First-principles data

* monoclinic Ga2AlInAs2P2 (Pm): GFN1-xTB (tight binding) unit cell volume 185.3 Å³, number of formula units Z 1
* HfGeO$_4$ (hafnium germanate) (#12): GGA-PBEsol conventional cell volume (Z = 4) 306.8 Å³
* CaSn2N2 (R-3m): optB86b-vdW cell volume (hexagonal axes, 15 atoms) 272.4 Å³, volume per atom 18.16 Å³
* TiNbRu$_2$ (#12): HSE unit cell volume 119.2 Å³, number of atoms in the cell 8
* RuRhNiAl$_3$ (#99): SevenNet-l3i5 (machine-learned potential) unit-cell volume (Z = 1) 79.20 Å³
* Li$_4$TiH$_4$ (#87): GGA-PBEsol cell volume (18 atoms) 174.8 Å³, volume per atom 9.714 Å³
* InAl3N2As2 (P3m1): optB86b-vdW conventional cell volume 141.3 Å³, number of formula units Z 1
* Li$_2$HfCl$_6$ (lithium hexachlorohafnate) (#148): r2SCAN+D3(BJ)-ATM cell volume (hexagonal axes, Z = 3) 606.5 Å³, volume per atom 22.46 Å³
* TaPt$_8$ (#139): PET-OMat-S (machine-learned potential) cell volume V (18 atoms) 282.9 Å³
* InSiS3 (P-31m): SevenNet-l3i5+D3(BJ) (machine-learned potential) unit-cell volume 216.3 Å³, number of atoms in the cell 10, volume per atom 21.63 Å³
* CuAu-ordered Ga2SbAs (P-4m2): SevenNet-l3i5+D3(BJ) (machine-learned potential) unit cell volume 102.2 Å³, number of atoms in the cell 4
* Co$_2$RuSn (#225): r²SCAN unit cell volume (Z = 4) 223.4 Å³, volume per atom 13.96 Å³
* SrAgGa3 (I4mm): r²SCAN volume of the conventional unit cell (10 atoms) 212.8 Å³
* La$_2$O (#123): r2SCAN+rVV10 cell volume V (3 atoms) 68.16 Å³, volume per atom 22.72 Å³
* WAs (#109): GGA-PBEsol volume of the unit cell 128.3 Å³, number of formula units Z 4
* Ti$_6$PtGa$_5$ (#71): r²SCAN cell volume 372.0 Å³, number of formula units Z 2
* Sc$_3$AlN$_4$ (#123): GGA-PBEsol unit cell volume (8 atoms) 84.72 Å³
* RhPt$_5$ (#123): r²SCAN unit-cell volume 90.17 Å³, number of formula units Z 1
* RbTi2OTe2 (P4/mmm): r2SCAN+rVV10 volume of the conventional unit cell 144.2 Å³, number of atoms in the cell 6
* Ag$_2$HgSiSe$_4$ (#121): vdW-DF-cx cell volume (16 atoms) 408.3 Å³
* NbS$_2$ (niobium disulphide) (#194): HSE06+D3(BJ) unit cell volume (12 atoms) 211.6 Å³, volume per atom 17.63 Å³
* Al3PAs2 (P3m1): PET-OMat-S+D3(BJ) (machine-learned potential) conventional cell volume (6 atoms) 131.3 Å³
* MgAu5Hg2 (I4/mmm): vdW-DF3-opt2 cell volume (16 atoms) 295.4 Å³, volume per atom 18.46 Å³
* MnZrO$_3$ (#148): GGA-PBEsol conventional cell volume (hexagonal axes, 30 atoms) 359.2 Å³